MACE-MPA-0 (machine-learned potential) run on CuAg (#11) finished: cell volume V (Z = 4) = 121.0 Å³, volume per atom = 15.12 Å³
r²SCAN+rVV10 run on PbZrO4 (P2/c) finished: cell volume V (Z = 2) = 156.4 Å³
AM05 run on ScYCS (#164) finished: cell volume V (8 atoms) = 134.0 Å³, volume per atom = 16.74 Å³
MACE-MPA-0 (machine-learned potential) run on Ti3NbC4 (R-3m) finished: cell volume V (hexagonal axes, 24 atoms) = 251.5 Å³
r²SCAN run on UCuPN (P4/nmm) finished: cell volume V (Z = 2) = 115.3 Å³
r²SCAN+rVV10 run on Mg₃Rb₂Te₄ (#6) finished: cell volume V = 641.7 Å³, number of formula units Z = 2
PET-MAD-S 1.6 (machine-learned potential) run on SrSc2S4 (I422) finished: cell volume V (14 atoms) = 364.3 Å³, volume per atom = 26.02 Å³
PET-OMat-S (machine-learned potential) run on Au₈NaK₃ (#156) finished: cell volume V = 276.5 Å³, number of formula units Z = 1